Computed values

Cs₃TeO₃I [R3m, no. 160]; r²SCAN; unit-cell volume (hexagonal axes, 24 atoms) 827.8 Å³
HgCd₅S₃Te₃ [P3m1, no. 156]; r²SCAN; cell volume 363.3 Å³; number of formula units Z 1
hcp Ba [P63/mmc]; r²SCAN-L; cell volume (2 atoms) 128.9 Å³; volume per atom 64.47 Å³
GaInSr [Pnma, no. 62]; PBEsol; conventional cell volume 309.6 Å³; number of formula units Z 4
2H-NbLiSe₂; HSE06; conventional cell volume 142.8 Å³; number of atoms in the cell 8
CaSrZrSnO6 [F-43m]; rigid-ion Morse (force field); unit cell volume (40 atoms) 548.1 Å³
Cu₄Mg₅Ge [P321, no. 150]; r²SCAN; conventional cell volume 483.0 Å³; number of formula units Z 3
CaB2O6 [Immm]; r²SCAN; volume of the conventional unit cell (Z = 2) 221.8 Å³
AlAgLaSr [F4̄3m, no. 216]; MACE-MPA-0 (machine-learned potential); unit cell volume (16 atoms) 463.8 Å³
GaAlPSb [Pmm2]; r²SCAN; cell volume (4 atoms) 97.99 Å³
HfAgRbF₆ [Cc, no. 9]; r²SCAN; cell volume V (Z = 4) 514.4 Å³; volume per atom 14.29 Å³
NiHfSc [P4/nmm, no. 129]; HSE06; unit cell volume 118.6 Å³; number of formula units Z 2
TiMg₂SiN₄ [Pm, no. 6]; PBEsol; cell volume V 91.69 Å³; number of atoms in the cell 8
AgZnCuY₃ [I4/mmm, no. 139]; r²SCAN; unit cell volume (24 atoms) 538.6 Å³
NaBaUN3 [C2/c]; r²SCAN; unit cell volume (Z = 4) 429.4 Å³
MnNi₃Li₄O₈ [R3̄m, no. 166]; r²SCAN; unit cell volume (hexagonal axes) 403.7 Å³; number of atoms in the cell 48
RbO₂ [C2/c, no. 15]; PBEsol; cell volume V 221.6 Å³; number of atoms in the cell 12
LaSrO₂ [P4/nmm, no. 129]; r²SCAN; cell volume V 136.7 Å³; number of formula units Z 2
Sr₄P₂HBr [R3̄m, no. 166]; r²SCAN; volume of the conventional unit cell (hexagonal axes) 701.0 Å³; number of atoms in the cell 24; volume per atom 29.21 Å³
MgCaO2 [R-3m]; vdW-DF2; unit-cell volume (hexagonal axes, Z = 3) 145.8 Å³; volume per atom 12.15 Å³
Zn₃PdRh₂ [P4/mmm, no. 123]; MACE-MPA-0 (machine-learned potential); unit-cell volume 84.16 Å³; number of atoms in the cell 6
Rb₂TeCl₄I₂ [I4/m, no. 87]; MACE-MPA-0 (machine-learned potential); conventional cell volume (18 atoms) 706.9 Å³
Sn2Si6C7Ge [R3m]; PET-OMAD-S (machine-learned potential); unit cell volume (hexagonal axes, Z = 3) 611.6 Å³
fcc Pd; optB88-vdW; cell volume V 61.04 Å³; number of atoms in the cell 4
GaMn₂Si [Immm, no. 71]; PBEsol; unit cell volume (8 atoms) 95.52 Å³
AuP [Imma]; PBEsol; volume of the unit cell (Z = 4) 161.2 Å³
TiHf₂Mg [P4/mmm, no. 123]; mBEEF; unit-cell volume (4 atoms) 81.71 Å³; volume per atom 20.43 Å³
Sc₂Ca₃O₇ [I4/mmm, no. 139]; r²SCAN; volume of the unit cell 325.1 Å³; number of atoms in the cell 24; volume per atom 13.54 Å³
OsLaGe₃ [I4mm, no. 107]; vdW-DF3-opt1; cell volume V 199.1 Å³; number of formula units Z 2
SnGeTiSiO8 [Imm2]; r²SCAN; conventional cell volume 236.9 Å³; number of formula units Z 2
AlReMo₂Si₃B₂ [Amm2, no. 38]; r²SCAN; unit cell volume 212.0 Å³; number of atoms in the cell 18; volume per atom 11.78 Å³
NbY₂KO₆ [C2/m, no. 12]; vdW-DF3-opt1; conventional cell volume 548.0 Å³; number of formula units Z 4; volume per atom 13.70 Å³